DFT results

[rev-vdW-DF2] Pb4SSe2Te [Pm, monoclinic]: volume of the unit cell (8 atoms) = 241.3 Å³